Within DFT-r2SCAN, Sc2AuZn3 [Fmmm] is found to have a convex hull distance ΔE_hull of 1 meV atom⁻¹, an E_coh per atom of 3.19 eV per atom, a density of states at the Fermi level of 0.46 per eV per atom, a Sommerfeld constant without mass enhancement of 6.48 mJ/(mol K²), a density of 7.67 g/cm^3 and a formation energy with SOC of -0.552 eV per atom.

Ba3Zn4Sn4 [Immm] was studied in DFT-r2SCAN, where its convex hull distance ΔE_hull equals 12 meV atom⁻¹, its E_coh per atom equals 2.83 eV per atom, its density of states at the Fermi level equals 0.25 per eV per atom, its Sommerfeld constant without mass enhancement equals 6.4 mJ/(mol K²), its density equals 6.01 g/cm^3 and its formation energy with SOC equals -0.553 eV per atom.

Within DFT-r2SCAN, Ag3PuCl2F6 [P-1] is found to have a convex hull distance ΔE_hull of 72 meV atom⁻¹, an E_coh per atom of 3.75 eV per atom, a density of states at the Fermi level of 0.31 per eV per atom, a Sommerfeld constant without mass enhancement of 8.6 mJ/(mol K²), a density of 5.65 g/cm^3 and a formation energy with SOC of -2.122 eV per atom.

LaY14Mg [Amm2] was studied in DFT-r2SCAN, where its convex hull distance ΔE_hull equals 78 meV atom⁻¹, its E_coh per atom equals 3.90 eV per atom, its density of states at the Fermi level equals 0.96 per eV per atom, its Sommerfeld constant without mass enhancement equals 36.3 mJ/(mol K²) and its density equals 4.41 g/cm^3.

Within DFT-r2SCAN, Cu4AlSi [Cmcm] is found to have a convex hull distance ΔE_hull of 81 meV atom⁻¹, an E_coh per atom of 4.05 eV per atom, a density of states at the Fermi level of 0.27 per eV per atom, a Sommerfeld constant without mass enhancement of 3.84 mJ/(mol K²) and a density of 6.72 g/cm^3.

YPd9Ga2 [P4/mmm] was studied in DFT-r2SCAN, where its convex hull distance ΔE_hull equals 41 meV atom⁻¹, its E_coh per atom equals 4.48 eV per atom, its density of states at the Fermi level equals 0.66 per eV per atom, its Sommerfeld constant without mass enhancement equals 18.6 mJ/(mol K²) and its density equals 10.58 g/cm^3.

Within DFT-r2SCAN, UPtSn [P-62m] is found to have a convex hull distance ΔE_hull of 16 meV atom⁻¹, an E_coh per atom of 5.55 eV per atom, a density of states at the Fermi level of 0.52 per eV per atom, a Sommerfeld constant without mass enhancement of 3.72 mJ/(mol K²), a density of 13.49 g/cm^3 and a formation energy with SOC of -0.735 eV per atom. As measured, UPtSn (MgAgAs type, F-43m) has a Sommerfeld coefficient of 10.89 mJ/(mol K²).

Within DFT-r2SCAN, Sr2Ni3RhSn4 [P-4m2] is found to have a convex hull distance ΔE_hull of 31 meV atom⁻¹, an E_coh per atom of 4.07 eV per atom, a density of states at the Fermi level of 0.64 per eV per atom, a Sommerfeld constant without mass enhancement of 15.1 mJ/(mol K²), a density of 7.33 g/cm^3 and a formation energy with SOC of -0.462 eV per atom.